## Bi$_{4}$As$_{2}$S$_{3}$ [No. 164]
HSE06 + spin-orbit coupling results
intrinsic charge-carrier density (n$_{i}$, 300 K): 2e+18 per cm³
intrinsic charge-carrier density (n$_{i}$, 600 K): 1.5e+19 per cm³
intrinsic charge-carrier density (n$_{i}$, 900 K): 4.1e+19 per cm³

## LaB$_{3}$O$_{6}$ [No. 15], substitutional carbon impurity at the oxygen site (C$_{O}$), 8f (0.1, 0.31, 0.99)
DFT-HSE06 results
transition level ε(4+/2+) measured from the VBM: 1.58 eV
transition level ε(4+/2+) measured down from the CBM: 5.81 eV
transition level ε(2+/+) measured from the VBM: 2.94 eV
transition level ε(2+/+) measured down from the CBM: 4.45 eV
transition level ε(−/2−) measured from the VBM: 4.03 eV
transition level ε(−/2−) measured down from the CBM: 3.36 eV

## Sr$_{5}$Ti$_{2}$N$_{6}$ [No. 15]
DFT-r2SCAN results
single-crystal elastic constant C46: -3.3 GPa

## Pb5SnS5Se [Pm], -1% uniaxial strain along [100]
DFT-HSE06 results
calculated energy gap: 0.4 eV

## Y$_{2}$Pt$_{2}$In [No. 127], (100)-oriented surface, half a layer of In termination above Pt
DFT-r2SCAN results
electron work function: 3.9 eV

## Zr2Co2Ni [Immm]
EAM (force field) results
volume per atom: 15 Å³/atom

## Ag2CrF7 [C2/c]
r²SCAN+U results
single-crystal elastic constant C44: 14.9 GPa
single-crystal elastic constant C55: 24.2 GPa
single-crystal elastic constant C66: 28.1 GPa
single-crystal elastic constant C15: 20.3 GPa
single-crystal elastic constant C25: 8.8 GPa
single-crystal elastic constant C35: 9.4 GPa

## Sr2GaSiP [P21/m], Ga vacancy
r²SCAN+rVV10 with HSE06 band edges results
transition level ε(+/0) measured from the VBM: 0.43 eV
transition level ε(+/0) measured down from the CBM: 0.01 eV

## CrNi$_{5}$Pt$_{6}$ [No. 71]
DFT-r2SCAN results
Cr 3d PDOS at E$_{F}$ (states/eV/Cr atom): 1.37
Ni 3d PDOS at E$_{F}$ (states/eV/Ni atom): 1.33
Pt 5d PDOS at E$_{F}$ (states/eV/Pt atom): 0.53

## La$_{2}$Sn$_{2}$Ge [No. 63]
BLYP results
mean density of states in a window of roughly ±0.2 eV centred on E$_{F}$: 0.730 states/eV per atom

## double perovskite Ba$_{2}$LuSbO$_{6}$
DFT-r2SCAN results
average on-site force constant of Ba: 98 N/m
average on-site force constant of Lu: 265 N/m
average on-site force constant of Sb: 582 N/m
average on-site force constant of O: 178 N/m

## RaPa$_{2}$S$_{5}$ [No. 140]
r²SCAN+rVV10 results
density of states at the Fermi level with spin-orbit coupling: 0.47 per eV per atom

## Ag3In(PO4)2 [C2/m], neutral Ag vacancy, site 4i at 0.34 0 0.83, Ag-rich
DFT-r2SCAN results
remark: Another defect let the crystal relax to a form that is 3 meV per atom lower, so the crystal is unstable at 0 K
formation enthalpy: 0.8 eV

## MgAlNbWN$_{4}$ [No. 57]
DFT-r2SCAN results
ΔE$_{f}$: -1.2 eV atom⁻¹

## BiAsOS$_{2}$ [No. 46]
DSH results
calculated smallest valence-to-conduction band gap at the same k-point: 1.383 eV

## orthorhombic BiInO$_{3}$(100)/orthorhombic BaTiO$_{3}$(010) junction
r²SCAN+rVV10 with HSE06 band edges results
E$_{v}$(BiInO$_{3}$) - E$_{v}$(BaTiO$_{3}$): 0.33 eV

## Ca$_{2}$SnO$_{2}$S$_{2}$ [No. 12], (001)-oriented surface, S termination above Ca
DFT-r2SCAN results
S surface-atom displacement along the outward normal, referenced to the slab center: 0.01 angstrom

## Pd$_{7}$BiAs$_{2}$ [No. 69], neutral vacant palladium site (Va$_{Pd}$) (10-fold site), 30 atoms per supercell, pure elements as reference
rev-vdW-DF2 results
remark: doubtful: it includes the strain energy of another functional's geometry
formation enthalpy: 0.7 eV

## Ca$_{2}$ClFAt$_{2}$ [No. 115]
r²SCAN+D3(BJ) results
remark: doubtful: the cell and its end members may not have kept one structure
enthalpy of mixing ΔH$_{mix}$ from the P4/nmm end members CaFAt and CaClAt: 98.76 meV/atom

## K$_{2}$Co$_{2}$PaO$_{6}$ [No. 1]
r²SCAN+U results
spin contribution to the total magnetic moment with SOC: 0.99 μB per formula unit

## Na$_{3}$Cm$_{2}$(BO$_{3}$)$_{3}$ [No. 38]
DFT-r2SCAN results
electron effective mass m*: 0.56 m_e

## Ca$_{4}$RhIn [No. 15]
DFT-r2SCAN results
mean Bader atomic volume of calcium: 18.1 Å^3
mean Bader atomic volume of rhodium: 37.7 Å^3
mean Bader atomic volume of indium: 67.8 Å^3

## Sr$_{2}$FeWO$_{6}$ [No. 225]
DFT-r2SCAN results
calculated energy gap: 0.0 eV

## Sr$_{6}$NiRu$_{2}$O$_{12}$ [No. 12]
r²SCAN+U results
V$_{zz}$ at the Ni nucleus: -5.11 ×10²¹ V/m²
η$_{Q}$(Ni): 0.01
size of the Ni NMR quadrupolar coupling C$_{Q}$: 20.0 MHz
highest-frequency Ni NQR line: 10.0 MHz
V$_{zz}$ at the Ru nucleus: 0.80 ×10²¹ V/m²
η$_{Q}$(Ru): 0.92